DFT results

Sc3Si5 on Si(001), with segregated Te
functional: r2SCAN with HSE06 band edges
remark: this method failed its lab check
n-type barrier height: 0.07 eV
p-type barrier height: 1.05 eV

HfₓTi₁₋ₓO₂ (x = 0.9)–4H-SiC interface
functional: r2SCAN with hybrid band edges
remark: a learned potential made the glass; this method failed a lab check: barrier for electrons
electron injection barrier: 0.662 eV

tetragonal CuMnAs(100) on a trigonal MgCl₂(0001) substrate
functional: r2SCAN+rVV10 with HSE06 band edges
remark: this method failed a lab check: a barrier's change between two metals on one substrate
n-type barrier height: 1.80 eV
p-type barrier height: 5.20 eV

orthorhombic Ru₂Si(001) on a hexagonal Si₃N₄(101̄0) substrate
functional: r2SCAN+rVV10 with HSE06 band edges
remark: this method failed a lab check: a barrier's change between two metals on one substrate
n-type barrier height: 3.82 eV
p-type barrier height: 1.97 eV

Ta(110)/ZrO₂(100) (polar orthorhombic hafnia structure)
functional: r2SCAN+rVV10 with HSE06 band edges
n-type barrier height: 1.28 eV

Cd/BeTe(110)
functional: r2SCAN with HSE06 band edges
remark: this method failed a lab check: a barrier's change between two contacts on one III–V crystal; this method failed a lab check: a barrier's change between two nitrides or other such compounds on Si or Ge
n-type barrier height: 1.92 eV
p-type barrier height: 0.49 eV

Fm-3m Au(100) on Ia-3 Mg3P2(110), fit 2
functional: r2SCAN+rVV10 with HSE06 band edges
remark: this method failed a lab check: a barrier's change between two metals on one substrate
n-type barrier height: 0.968 eV
p-type barrier height: 1.26 eV

hexagonal Pt₂Si₃(0001) on a rhombohedral SrZrN₂(101̄4) substrate
functional: r2SCAN+rVV10 with HSE06 band edges
remark: this method failed a lab check: a barrier's change between two metals on one substrate
n-type barrier height: -0.312 eV
p-type barrier height: 1.46 eV

tetragonal TiAl(101) on a cubic ZnSe(110) substrate, fit 2
functional: r2SCAN+rVV10 with HSE06 band edges
remark: this method failed a lab check: a barrier's change between two metals on one substrate
n-type barrier height: 0.363 eV
p-type barrier height: 1.98 eV

CaBi₂/Ge(100)
functional: r2SCAN with HSE06 band edges
remark: this method failed its lab check
n-type barrier height: 0.32 eV
p-type barrier height: 0.33 eV

Ru(112̄0) contact to single-layer MoSi₂N₄
functional: r2SCAN+rVV10 with HSE06 band edges
remark: this method failed a lab check: a barrier's change between two contacts, against spectra
n-type barrier height: 0.0758 eV
p-type barrier height: 2.30 eV

Pb(001)/LaOBr(001) (matlockite type)
functional: r2SCAN+rVV10 with HSE06 band edges
n-type barrier height: 1.26 eV

hexagonal NiSb(0001) on a tetragonal BaO₂(110) substrate, fit 4
functional: r2SCAN+rVV10 with HSE06 band edges
remark: this method failed a lab check: a barrier's change between two metals on one substrate
n-type barrier height: 0.775 eV
p-type barrier height: 3.08 eV

Pnma PtGe(001) on Fm-3m MgO(100)
functional: r2SCAN+rVV10 with HSE06 band edges
remark: this method failed a lab check: a barrier's change between two metals on one substrate
n-type barrier height: 3.26 eV
p-type barrier height: 3.43 eV

rhombohedral PtCoO₂(0001) on a cubic SiGe(110) substrate, fit 2
functional: r2SCAN+rVV10 with HSE06 band edges
remark: this method failed a lab check: a barrier's change between two metals on one substrate
n-type barrier height: 0.489 eV
p-type barrier height: 0.519 eV

VNi₂/GaN(0001̄)
functional: r2SCAN with HSE06 band edges
remark: this method failed its lab check
n-type barrier height: 0.75 eV
p-type barrier height: 2.40 eV

YZn₁₂/Si(100)
functional: r2SCAN with HSE06 band edges
remark: this method failed its lab check
n-type barrier height: 0.37 eV
p-type barrier height: 0.75 eV

CoSi/Si(110), with Sc segregation
functional: r2SCAN with HSE06 band edges
remark: this method failed its lab check
n-type barrier height: 0.31 eV
p-type barrier height: 0.80 eV

P213 CoSi(100) on I4/mmm Sr2ZnN2(001)
functional: r2SCAN+rVV10 with HSE06 band edges
remark: this method failed a lab check: a barrier's change between two metals on one substrate
n-type barrier height: 0.949 eV
p-type barrier height: 0.671 eV

HfN/ZnO(101̄0)
functional: r2SCAN with HSE06 band edges
remark: this method failed its lab check
n-type barrier height: -0.20 eV
p-type barrier height: 2.70 eV

LaZn/AlGaN₂(0001)
functional: r2SCAN with HSE06 band edges
remark: this method failed its lab check
n-type barrier height: 0.58 eV
p-type barrier height: 3.60 eV

CrSi/O-terminated diamond(110)
functional: r2SCAN with HSE06 band edges
remark: this method failed its lab check
n-type barrier height: 3.37 eV
p-type barrier height: 1.93 eV

PtSi/GaSb(110)
functional: r2SCAN with HSE06 band edges
remark: this method failed a lab check: a barrier's change between two contacts on one III–V crystal; this method failed a lab check: a barrier's change between two nitrides or other such compounds on Si or Ge
n-type barrier height: 0.40 eV
p-type barrier height: 0.14 eV

MoNi₃/ZnO(0001)
functional: r2SCAN with HSE06 band edges
remark: this method failed its lab check
n-type barrier height: 0.12 eV
p-type barrier height: 2.37 eV

Ta(110)/BeAl₂O₄(101) (olivine type)
functional: r2SCAN+rVV10 with HSE06 band edges
n-type barrier height: 3.98 eV

cubic Rh(110) on a monoclinic Sr₂B₂O₅(001) substrate
functional: r2SCAN+rVV10 with HSE06 band edges
remark: this method failed a lab check: a barrier's change between two metals on one substrate
n-type barrier height: 2.49 eV
p-type barrier height: 3.68 eV

Sc₃RuC₄/6H-SiC(0001)
functional: r2SCAN with HSE06 band edges
remark: this method failed its lab check
n-type barrier height: 1.10 eV
p-type barrier height: 1.81 eV

BaₓCa₁₋ₓO (x = 0.6)–GaN interface
functional: r2SCAN with hybrid band edges
remark: a learned potential made the glass; this method failed a lab check: barrier for electrons
electron injection barrier: 1.447 eV

P63/mmc Hf(10-10) on P42/mnm Bi2MgO6(100)
functional: r2SCAN+rVV10 with HSE06 band edges
remark: this method failed a lab check: a barrier's change between two metals on one substrate
n-type barrier height: -1.35 eV
p-type barrier height: 2.42 eV

Os(0001)/ZnWO₄(010) (wolframite type)
functional: r2SCAN+rVV10 with HSE06 band edges
n-type barrier height: 0.524 eV

hexagonal NbSe₂(0001) on a cubic CeO₂(111) substrate
functional: r2SCAN+rVV10 with HSE06 band edges
remark: this method failed a lab check: a barrier's change between two metals on one substrate
n-type barrier height: 1.80 eV
p-type barrier height: 1.68 eV

F_i at the NiSi₂(110)/Si(110) interface, incorporated dose: 1.59x10^14 at/cm2
functional: r2SCAN
remark: another sort of site lies lower; a lone dopant may differ; an idealized interface; this method failed its lab check
n-type Schottky barrier ΦBn: 0.17 eV
Schottky barrier height for holes: 0.61 eV